compound & space group & case & theory & result \\
\hline
Ge$_{3}$Si$_{2}$C & I$\bar{4}$m2 & at p = 5 GPa & r2SCAN & change in volume -4.379 % \\
NaLi2Bi3S6 & C2/m & - & r2SCAN shifted to the HSE06 gap & calculated onset above band gap 0.42 eV; onset of direct absorption at 10 per μm 3.02 eV; direct absorption at 589 nm 0.078 per μm; efficiency of an ideal solar cell 0.5 μm thick by direct absorption 13.0 % \\